At the HSE06 level, Al1 Ca2 F7 in Pnma shows a calculated Eg of 9.60 eV.
According to HSE06, CuInCrS4 in Imma has a calculated single-spin-channel band gap of 2.44 eV.